According to r²SCAN, SrMgZnGe2 (space group I-4m2) (remark: metallic, and in good metals electrons carry most of the heat) has a B/G of 1.53, a P-wave velocity VP of 4.62 km/s, a transverse acoustic velocity of 2.73 km/s, a mean sound velocity vm of 3.03 km/s, a characteristic Debye temperature Θ of 323 K and a lower limit of lattice thermal conductivity of 0.72 W/mK.
At the r²SCAN level, cubic TiMnCoGa (space group F-43m, no. 216) (remark: metallic, and in good metals electrons carry most of the heat) shows a B/G of 2.60, a P-wave velocity VP of 5.27 km/s, a transverse acoustic velocity of 2.66 km/s, a mean sound velocity vm of 2.98 km/s, a characteristic Debye temperature Θ of 372 K and a lower limit of lattice thermal conductivity of 1.0 W/mK.
According to r2SCAN+rVV10, C17H14CuN3S (space group P-1) has a B/G of 2.15, a P-wave velocity VP of 3.78 km/s, a transverse acoustic velocity of 2.03 km/s, a mean sound velocity vm of 2.26 km/s, a characteristic Debye temperature Θ of 316 K and a lower limit of lattice thermal conductivity of 0.96 W/mK.
At the r²SCAN level, tetragonal PtCuAu (space group I4mm, no. 107) (remark: metallic, and in good metals electrons carry most of the heat) shows a B/G of 4.01, a P-wave velocity VP of 3.87 km/s, a transverse acoustic velocity of 1.68 km/s, a mean sound velocity vm of 1.89 km/s, a characteristic Debye temperature Θ of 230 K and a lower limit of lattice thermal conductivity of 0.67 W/mK.
At the r²SCAN level, tetragonal Hf5Au3 (space group P4/mmm, no. 123) (remark: metallic, and in good metals electrons carry most of the heat) shows a B/G of 3.20, a P-wave velocity VP of 3.66 km/s, a transverse acoustic velocity of 1.72 km/s, a mean sound velocity vm of 1.94 km/s, a characteristic Debye temperature Θ of 212 K and a lower limit of lattice thermal conductivity of 0.54 W/mK.
At the r2SCAN+rVV10 level, orthorhombic ordered Hg0.5Cd0.5Se (space group Pmn21, no. 31) shows a B/G of 3.98, a P-wave velocity VP of 3.24 km/s, a transverse acoustic velocity of 1.41 km/s, a mean sound velocity vm of 1.59 km/s, a characteristic Debye temperature Θ of 154 K and a lower limit of lattice thermal conductivity of 0.36 W/mK.
At the r²SCAN level, CaC4O4 (space group I41/amd) shows a B/G of 3.63, a P-wave velocity VP of 6.69 km/s, a transverse acoustic velocity of 3.00 km/s, a mean sound velocity vm of 3.39 km/s, a characteristic Debye temperature Θ of 424 K and a lower limit of lattice thermal conductivity of 1.2 W/mK.
At the r2SCAN+rVV10 level, orthorhombic AgBiSnSe4 (space group Imma, no. 74) shows a B/G of 4.47, a P-wave velocity VP of 3.34 km/s, a transverse acoustic velocity of 1.39 km/s, a mean sound velocity vm of 1.57 km/s, a characteristic Debye temperature Θ of 155 K and a lower limit of lattice thermal conductivity of 0.37 W/mK.
According to r2SCAN+U, alluaudite-like NaCo3(HPO4)2(PO4) has a B/G of 2.30, a P-wave velocity VP of 6.88 km/s, a transverse acoustic velocity of 3.61 km/s, a mean sound velocity vm of 4.04 km/s, a characteristic Debye temperature Θ of 554 K and a lower limit of lattice thermal conductivity of 1.7 W/mK.
At the r2SCAN+rVV10 level, monoclinic Rb6Sn5I6F10 (space group C2/m, no. 12) shows a B/G of 2.60, a P-wave velocity VP of 2.52 km/s, a transverse acoustic velocity of 1.27 km/s, a mean sound velocity vm of 1.43 km/s, a characteristic Debye temperature Θ of 139 K and a lower limit of lattice thermal conductivity of 0.30 W/mK.
At the r²SCAN level, Sr2Pd3Si (space group R-3m) (remark: metallic, and in good metals electrons carry most of the heat) shows a B/G of 3.27, a P-wave velocity VP of 4.12 km/s, a transverse acoustic velocity of 1.92 km/s, a mean sound velocity vm of 2.16 km/s, a characteristic Debye temperature Θ of 238 K and a lower limit of lattice thermal conductivity of 0.60 W/mK.
According to r²SCAN, FeB2 (space group Pnma) has a B/G of 1.28, a P-wave velocity VP of 10.5 km/s, a transverse acoustic velocity of 6.49 km/s, a mean sound velocity vm of 7.16 km/s, a characteristic Debye temperature Θ of 1110 K and a lower limit of lattice thermal conductivity of 3.5 W/mK.
According to r²SCAN, monoclinic AgPt2S4 (space group P2/m, no. 10) has a B/G of 2.84, a P-wave velocity VP of 4.20 km/s, a transverse acoustic velocity of 2.05 km/s, a mean sound velocity vm of 2.31 km/s, a characteristic Debye temperature Θ of 255 K and a lower limit of lattice thermal conductivity of 0.64 W/mK.
According to r2SCAN+rVV10, SrLa4As5 (space group Immm) (remark: metallic, and in good metals electrons carry most of the heat) has a B/G of 2.09, a P-wave velocity VP of 4.31 km/s, a transverse acoustic velocity of 2.33 km/s, a mean sound velocity vm of 2.60 km/s, a characteristic Debye temperature Θ of 250 K and a lower limit of lattice thermal conductivity of 0.52 W/mK.
At the r²SCAN level, monoclinic Hf4FeNiP2 (space group Pm, no. 6) (remark: metallic, and in good metals electrons carry most of the heat) shows a B/G of 1.70, a P-wave velocity VP of 5.10 km/s, a transverse acoustic velocity of 2.93 km/s, a mean sound velocity vm of 3.25 km/s, a characteristic Debye temperature Θ of 382 K and a lower limit of lattice thermal conductivity of 0.95 W/mK.
At the r²SCAN level, monoclinic CaAgGe2O6 (space group C2/c, no. 15) shows a B/G of 2.12, a P-wave velocity VP of 4.84 km/s, a transverse acoustic velocity of 2.60 km/s, a mean sound velocity vm of 2.91 km/s, a characteristic Debye temperature Θ of 362 K and a lower limit of lattice thermal conductivity of 0.98 W/mK.
At the r²SCAN level, orthorhombic CrPd4Pt3 (space group Immm, no. 71) (remark: metallic, and in good metals electrons carry most of the heat) shows a B/G of 3.15, a P-wave velocity VP of 4.46 km/s, a transverse acoustic velocity of 2.11 km/s, a mean sound velocity vm of 2.37 km/s, a characteristic Debye temperature Θ of 287 K and a lower limit of lattice thermal conductivity of 0.80 W/mK.
According to r²SCAN, orthorhombic Tb3Ag3Ga8 (space group Immm, no. 71) (remark: metallic, and in good metals electrons carry most of the heat) has a B/G of 1.75, a P-wave velocity VP of 4.29 km/s, a transverse acoustic velocity of 2.44 km/s, a mean sound velocity vm of 2.71 km/s, a characteristic Debye temperature Θ of 304 K and a lower limit of lattice thermal conductivity of 0.72 W/mK.
According to r2SCAN+U, monoclinic NaVO(AsO4) (space group P21/c, no. 14) has a B/G of 1.77, a P-wave velocity VP of 6.19 km/s, a transverse acoustic velocity of 3.52 km/s, a mean sound velocity vm of 3.91 km/s, a characteristic Debye temperature Θ of 512 K and a lower limit of lattice thermal conductivity of 1.4 W/mK.
At the r²SCAN level, Ti2NiPd (space group Pm) (remark: metallic, and in good metals electrons carry most of the heat) shows a B/G of 3.11, a P-wave velocity VP of 5.58 km/s, a transverse acoustic velocity of 2.65 km/s, a mean sound velocity vm of 2.98 km/s, a characteristic Debye temperature Θ of 364 K and a lower limit of lattice thermal conductivity of 1.0 W/mK.
At the r²SCAN level, monoclinic MgCu5 (space group C2/m, no. 12) (remark: metallic, and in good metals electrons carry most of the heat) shows a B/G of 2.68, a P-wave velocity VP of 4.95 km/s, a transverse acoustic velocity of 2.47 km/s, a mean sound velocity vm of 2.77 km/s, a characteristic Debye temperature Θ of 357 K and a lower limit of lattice thermal conductivity of 1.0 W/mK.
According to r2SCAN+rVV10, monoclinic Ba3Ge4P6 (space group P21/m, no. 11) has a B/G of 1.69, a P-wave velocity VP of 4.56 km/s, a transverse acoustic velocity of 2.62 km/s, a mean sound velocity vm of 2.91 km/s, a characteristic Debye temperature Θ of 296 K and a lower limit of lattice thermal conductivity of 0.63 W/mK.
According to r²SCAN, BaSrCu2As4 (space group Amm2) (remark: metallic, and in good metals electrons carry most of the heat) has a B/G of 2.16, a P-wave velocity VP of 4.14 km/s, a transverse acoustic velocity of 2.22 km/s, a mean sound velocity vm of 2.48 km/s, a characteristic Debye temperature Θ of 263 K and a lower limit of lattice thermal conductivity of 0.61 W/mK.
According to r²SCAN, Ba2RhTiO6 (space group Fm-3m) (remark: metallic, and in good metals electrons carry most of the heat) has a B/G of 1.74, a P-wave velocity VP of 6.82 km/s, a transverse acoustic velocity of 3.89 km/s, a mean sound velocity vm of 4.32 km/s, a characteristic Debye temperature Θ of 551 K and a lower limit of lattice thermal conductivity of 1.5 W/mK.